Calculated properties

| formula | space group | method | result |
|---|---|---|---|
| Ca2ScSe3 | Immm | DFT-HSE06 | unit cell volume (Z = 2) 284.5 Å³; volume per atom 23.71 Å³ |
| monoclinic ordered La2Se2.5S0.5 | #6 | DFT-PBEsol | volume of the conventional unit cell (10 atoms) 287.7 Å³ |
| monoclinic BiTeS | #12 | r²SCAN+rVV10 | conventional cell volume 364.7 Å³; number of atoms in the cell 12 |
| Fe7Ni | I4/mmm | N12 | unit-cell volume (Z = 2) 176.5 Å³ |